Computed values

L12 Fe3Pt in Pm-3m
functional: r2SCAN meta-GGA
sizes of spin moments (with spin-orbit coupling, Fe): 3.11 μB
sizes of spin moments (with spin-orbit coupling, Pt): 0.38 μB
net spin moment (with spin-orbit coupling): 9.37 μB per formula unit

PbInTiI₆ (lead indium titanium iodide) in P1
functional: r2SCAN+U+rVV10
sizes of spin moments (with spin-orbit coupling, Ti): 0.96 μB
net spin moment (with spin-orbit coupling): 1.00 μB per formula unit

CrSb2F12 in P-1
functional: r2SCAN+U+rVV10
sizes of spin moments (with spin-orbit coupling, Cr): 3.16 μB
net spin moment (with spin-orbit coupling): 4.00 μB per formula unit

CsHg₂VCl₈ (cesium mercury vanadium chloride) in P-1
functional: r2SCAN+rVV10
sizes of spin moments (with spin-orbit coupling, V): 1.69 μB

LaAcFeN₃ (lanthanum actinium iron nitride) in P2₁/m
functional: r2SCAN meta-GGA
sizes of spin moments (with spin-orbit coupling, Fe): 2.89 μB

Rb₂CrSnF₆ (rubidium chromium tin fluoride) in C2/m
functional: r2SCAN+U
sizes of spin moments (with spin-orbit coupling, Cr): 3.13 μB

intermetallic Eu₂Pt₂In in C2/c
functional: r2SCAN meta-GGA
sizes of spin moments (with spin-orbit coupling, Eu): 6.74 μB
net spin moment (with spin-orbit coupling): 14.01 μB per formula unit

NaTl₂PuCl₆ (sodium thallium plutonium chloride) in P2₁/c
functional: r2SCAN+U
sizes of spin moments (with spin-orbit coupling, Pu): 4.54 μB
net spin moment (with spin-orbit coupling): 4.85 μB per formula unit

NaU(SO₄)₂·H₂O in P3₂21
functional: r2SCAN+U
sizes of spin moments (with spin-orbit coupling, U): 2.49 μB
net spin moment (with spin-orbit coupling): 2.90 μB per formula unit

intermetallic WFe₂Pt₃ in P4/mmm
functional: r2SCAN meta-GGA
sizes of spin moments (with spin-orbit coupling, Fe): 3.29 μB

HfZrAuC (hafnium zirconium gold carbide) in R3m
functional: r2SCAN meta-GGA
sizes of spin moments (with spin-orbit coupling, Zr): 0.16 μB
net spin moment (with spin-orbit coupling): 0.75 μB per formula unit

CsNaPaCl₆ (cesium sodium protactinium chloride) in P-31c
functional: r2SCAN+rVV10
sizes of spin moments (with spin-orbit coupling, Pa): 0.86 μB
net spin moment (with spin-orbit coupling): 0.94 μB per formula unit

intermetallic HfCo₂Cu in P4/mmm
functional: r2SCAN meta-GGA
sizes of spin moments (with spin-orbit coupling, Hf): 0.19 μB
sizes of spin moments (with spin-orbit coupling, Co): 0.73 μB
net spin moment (with spin-orbit coupling): 0.86 μB per formula unit

EuAuSb (europium gold antimonide) in P6₃/mmc
functional: r2SCAN+rVV10
sizes of spin moments (with spin-orbit coupling, Eu): 6.84 μB
net spin moment (with spin-orbit coupling): 6.96 μB per formula unit

LiTlMnI₄ (lithium thallium manganese iodide) in I-4
functional: r2SCAN+U+rVV10
sizes of spin moments (with spin-orbit coupling, Mn): 4.56 μB

RaSrCo₂O₆ (radium strontium cobalt oxide) in Amm2
functional: r2SCAN+U
sizes of spin moments (with spin-orbit coupling, Co): 0.97 μB